Computed values

formula, space group, method, electronic heat capacity coefficient γ [mJ/(mol K²)]
Rh8Co, I4/mmm, PBEsol+DMFT, 41.004
TiW2NiSi4, Pm, PBEsol+DMFT, 15.160